Simulation summary

With r2SCAN, we obtain for ordered GaAs₀.₈₇₅P₀.₁₂₅ (#216) (remark: signs depend on the cell's orientation) a second-harmonic coefficient (d14) of -96.6 pm/V.
With r2SCAN, we obtain for Sc4AgAl12 (Im-3m) a mean Bader basin volume (Sc) of 12.2 Å³, a mean Bader basin volume (Ag) of 30.5 Å³ and a mean Bader basin volume (Al) of 18.3 Å³.
With r2SCAN, we obtain for the neutral point defect v_Fe in LiFe₂Ir₄Ga intermetallic (#25) (at the Fe-rich extreme) a formation energy of 1.48 eV.
Calculations on La₂Sc₂Si₂N (#139) with r2SCAN yield an elastic constant (C11) of 184 GPa, an elastic constant (C12) of 60.1 GPa, an elastic constant (C13) of 34.1 GPa, an elastic constant (C33) of 146 GPa, an elastic constant (C44) of 42.1 GPa and an elastic constant (C66) of 92.1 GPa.
Calculations on ScZrGa₃ intermetallic (#63) with r2SCAN yield a plasma frequency of 4.18 eV, a rms Fermi velocity of 5.17 ×10⁵ m/s, a resistivity times mean free path of 15.3 ×10⁻¹⁶ Ω m², a lowest plasma frequency of 2.79 eV, a highest plasma frequency of 5.77 eV and a resistivity times mean free path along best axis of 8.48 ×10⁻¹⁶ Ω m².
With PBEsol, we obtain for ordered MgS₀.₂₅Te₀.₇₅ (#8) ((001) biaxial strain, ε∥ = +2%, ε⊥ = 0) a lowest optical phonon at the zone centre (negative if imaginary) of 43.52 cm⁻¹, a mean electronic relative permittivity of 5.389 and a long-wavelength refractive index (mean over directions) of 2.321.
With r2SCAN, we obtain for Y₃Cu₂ intermetallic (#65) an elastic constant (C11) of 92.3 GPa, an elastic constant (C12) of 47.5 GPa, an elastic constant (C13) of 47.6 GPa, an elastic constant (C22) of 82.1 GPa, an elastic constant (C23) of 43.2 GPa and an elastic constant (C33) of 81.7 GPa.
Calculations on NaInSiF₆ (#149) with HSE06 yield a calculated band gap of 5.30 eV.
Calculations on Bi9VO16 (P4/n) with r2SCAN yield a volume of 16.3 Å³ per atom.
With r2SCAN+rVV10, we obtain for Y2CdCl8 (C2/m) an electron mass within layers of 1.6 m_e, an electron density of states mass of 3.4 m_e, an effective density of conduction states at 300 K of 1.6e+20 per cm³, a distance to the next conduction band of 0.02 eV, a hole mass of 2.7 m_e and a hole mass within layers of 2.0 m_e.
Calculations on GdMnRuSi2 (I-4m2) with PET-OMat-S (machine-learned potential) yield a volume of 16.5 Å³ per atom.
Calculations on La₂SnSi₂ (lanthanum tin silicide) (#127) with r2SCAN yield a states at Fermi level with spin-orbit coupling of 0.48 per eV per atom.
With DD-RSH-CAM with spin-orbit coupling, we obtain for beta-NaFeO2-type lithium gallium disulfide a calculated excess of the least direct gap over the band gap by DD-RSH-CAM of 0.00 eV.
With vdW-DF, we obtain for AlBN₂ (#160) a calculated band gap of 3.46 eV.
Calculations on the point defect In_Ti in W₂TiMoTe₈ (tungsten titanium molybdenum telluride) (#25) (substitution level 1/4) with rVV10 yield a substitution energy of 2.77 eV.
Calculations on ordered ScTa₀.₅Nb₀.₅Ge (#115) with r2SCAN yield an absorption of a small sphere in water (400 to 700 nm) of 12 μm²/μm³ and an absorption of a small sphere in water (700 to 1350 nm) of 4.7 μm²/μm³.